derived from HSE06 and from an estimate of the branch point (r²SCAN) predicts that triclinic Sn<sub>3</sub>Zn<sub>4</sub>CdHg<sub>3</sub>PbO<sub>16</sub> (No. 1) has a shifted height of the branch point above the conduction-band bottom of 1.170 eV.
derived from HSE06 and from an estimate of the branch point (r²SCAN+rVV10) gives Ba2CaP2 (Cmcm) a shifted height of the branch point above the conduction-band bottom of -0.583 eV.